{"formula": "Bi2SnBa5", "sg": "#62", "xc": "r2SCAN+rVV10", "Ba–Sn nearest-neighbor distance [angstrom]": 3.34, "Ba–Bi nearest-neighbor distance [angstrom]": 3.65}
{"formula": "LaAlH6", "sg": "R-3m", "xc": "r2SCAN", "Al–H nearest-neighbor distance [angstrom]": 1.72, "La–H nearest-neighbor distance [angstrom]": 2.44}
{"formula": "Pt5Ti4Mg", "sg": "#123", "xc": "r2SCAN", "Ti–Pt nearest-neighbor distance [angstrom]": 2.73, "Mg–Pt nearest-neighbor distance [angstrom]": 2.77}
{"formula": "Cu8GeS6", "sg": "Pmn21", "xc": "r2SCAN", "Ge–S nearest-neighbor distance [angstrom]": 2.19, "Cu–S nearest-neighbor distance [angstrom]": 2.20}